Simulation summary

Calculations on ZnMoTeO6 (space group P21212) with r²SCAN+D4 yield a net magnetic moment of 0.00 μB/formula unit.